Simulation summary

## Mg8In3 (C2/m, monoclinic), (001) surface plane, film thickness 11.1 Å
mBEEF results
workfunction: 3.5 eV

## ZrTiTe4 (P2/m, monoclinic), (001) surface plane
r²SCAN+rVV10 results
workfunction: 5.0 eV

## LaRh3B2 (P6/mmm, hexagonal), (10-11) surface plane, terminated by B over LaRh2
r2SCAN meta-GGA results
workfunction: 3.1 eV

## DyAu3Al7 (R-3c), (01-12) surface, ending in Au over Al and Dy
r2SCAN meta-GGA results
workfunction: 4.2 eV

## TaRhP (Pnma), (210) surface, ending in P over Ta
r2SCAN meta-GGA results
workfunction: 4.5 eV

## Ba2SmCu3O7 (Pmmm, orthorhombic), (100) surface plane, terminated by Ba2SmO2 over Cu3O5
r2SCAN meta-GGA results
workfunction: 1.4 eV

## ZrTi3N4 (Pm-3m), (110) surface, ending in half a plane of Ti2N2 over ZrTiN2
r2SCAN meta-GGA results
workfunction: 2.9 eV

## Yb2Ru2O7 (Fd-3m, cubic), (100) surface plane, terminated by a half layer of Yb2Ru2 over O
r2SCAN meta-GGA results
workfunction: 3.5 eV

## Pt2Ge (I4/mmm), (001) surface
r2SCAN meta-GGA results
workfunction: 5.1 eV

## Ti5C4N (R-3m, rhombohedral), (10-11) surface plane, terminated by a half layer of N over Ti
r2SCAN meta-GGA results
workfunction: 3.9 eV

## Pt2CuAl (P4/mmm, tetragonal), (001) surface plane, terminated by a half layer of Pt over CuAl
r2SCAN meta-GGA results
workfunction: 5.1 eV

## UBiTe (P4/nmm, tetragonal), (100) surface plane, film thickness 10.9 Å
DFT (PBEsol) results
workfunction: 3.9 eV

## Cr3N2 (R-3c), (01-15) surface
r2SCAN meta-GGA results
workfunction: 3.9 eV

## Pd4CuSn (C2/m, monoclinic), (010) surface plane, film thickness 12.9 Å
AM05 results
workfunction: 4.4 eV

## SrNi2B2 (Cmcm, orthorhombic), (110) surface plane, terminated by SrNi2 over 2 B
r2SCAN meta-GGA results
workfunction: 3.3 eV

## Ta2WS6 (C2/m, monoclinic), (001) surface plane
r2SCAN meta-GGA results
workfunction: 5.6 eV